GGA-PBEsol predicts that In2SbBi [I-42d] has a frequency of the lowest Γ-point optical mode (negative values denote imaginary frequencies) of 25.60 cm⁻¹, a linear CTE α_avg (300 K) of 3.813 ×10⁻⁶ K⁻¹, a Grüneisen constant γ at 300 K of 0.401, a heat capacity at 300 K under constant pressure of 97.40 J/(mol K) and an entropy at 298.15 K of 191.68 J/(mol K).